Calculated properties

According to Boltzmann equation in the hybrid HSE06, with Se's mass set to 32.1, Al4ZnAs4Se (space group R3m) (temperature: 300, mass of: Se, mass: 32.1) has a coherence fraction κC/κL at 300 K (HSE06 phonon BTE, one element's mass changed) of 0.00 %, a 4ph share of the total scattering rate of heat-carrying phonons at 300 K (HSE06 phonon BTE, mass substitution on one element) of 13.0 %, a phonon mean free path at 50% cumulative lattice thermal conductivity at 300 K (BTE, HSE06, one element's mass changed) of 262.0 nm, a lattice thermal conductivity along the a axis at 300 K from the Boltzmann transport equation using HSE06, with the mass of one element altered of 33.34 W/(m K), a κph,b (300 K, HSE06 BTE, modified mass for one atomic species) of 33.34 W/(m K) and a lattice thermal conductivity along the c axis at 300 K (BTE, HSE06) with the atomic mass of one element altered of 23.43 W/(m K).